Computed values

r2SCAN gives Fe4V [I4/m] a first-neighbor distance r(Fe–Fe) of 2.48 Å and a minimum V–Fe interatomic distance of 2.51 Å.
r2SCAN gives Cs4BaP6O18 [P31c] a minimum P–O interatomic distance of 1.48 Å, a minimum Ba–O interatomic distance of 2.79 Å and a minimum Cs–O interatomic distance of 3.03 Å.